Computed values

Crystal	Space group	Functional	Unit cell volume (Z = 2) [Å³]
NaBeAlF₆	P-31c, No. 163	DFT-r2SCAN	189.0